First-principles data

formula; space group; theory; result
Ca2LaTaO6; R-3; SOGGA; "unit cell volume (hexagonal axes, 30 atoms) 426.1 Å³; volume per atom 14.20 Å³"
Ba₂PbSnO₆; No. 123; GGA-PBEsol; unit cell volume (10 atoms) 148.4 Å³
SiSSe; No. 14; PET-OMAD-S+D3(BJ) (machine-learned potential); "unit cell volume 270.9 Å³; number of formula units Z 4"
Ca₃Si₄; No. 176; r²SCAN; unit cell volume (Z = 6) 937.9 Å³